Simulation summary

Q: What does r²SCAN give for Ni8Au (I4/mmm)?
A: The shear modulus is 88.5 GPa, the Young's modulus is 232 GPa, the Poisson ratio is 0.31, the density is 10.9 g/cm³, the hydrostatic bulk modulus is 206 GPa and the universal anisotropy index is 0.53.

As measured, CoGe2 (face-centered orthorhombic) has a density of 7.5 g/cm³.
Task: estimate the r²SCAN result for CoGe2 (C2/m).
Answer: shear modulus 64.8 GPa, Young's modulus 168 GPa, Poisson ratio 0.30, density 7.92 g/cm³, hydrostatic bulk modulus 136 GPa and universal anisotropy index 1.5

Task: estimate the r²SCAN result for Ca4RhAu (C2/c).
Answer: shear modulus 15.4 GPa, Young's modulus 40.2 GPa, Poisson ratio 0.31, density 4.50 g/cm³, hydrostatic bulk modulus 34.7 GPa and universal anisotropy index 1.3

Task: estimate the r2SCAN+rVV10 result for Ga4SnSb2Se (I-4).
Answer: shear modulus 31 GPa and Young's modulus 78 GPa

Q: What does r²SCAN give for TlSmW2O8 (C2/c)?
A: The shear modulus is 45.5 GPa, the Young's modulus is 119 GPa, the Poisson ratio is 0.31, the density is 8.57 g/cm³, the hydrostatic bulk modulus is 101 GPa and the universal anisotropy index is 0.43.

Task: estimate the r²SCAN result for Ba2TiO4 (Pnma).
Answer: shear modulus 25 GPa and Young's modulus 66 GPa

Task: estimate the r2SCAN+rVV10 result for RbAuTe (P6_3/mmc).
Answer: shear modulus 18 GPa and Young's modulus 45 GPa

Q: What does r²SCAN give for LaAg2Ga (Amm2)?
A: The shear modulus is 23.7 GPa, the Young's modulus is 64.0 GPa, the Poisson ratio is 0.35, the density is 8.03 g/cm³, the hydrostatic bulk modulus is 72.4 GPa and the universal anisotropy index is 1.2.

Task: estimate the r²SCAN result for Rh7Ir (Fm-3m).
Answer: shear modulus 168 GPa and Young's modulus 424 GPa

Task: estimate the r²SCAN result for ThPa3Hf2Si2N4 (I-4m2).
Answer: shear modulus 102 GPa and Young's modulus 261 GPa

Task: estimate the r²SCAN result for LaBeAs2 (P4/nmm).
Answer: shear modulus 41 GPa and Young's modulus 105 GPa

Task: estimate the r2SCAN+U result for Sc4V2O11 (P-1).
Answer: shear modulus 57 GPa and Young's modulus 146 GPa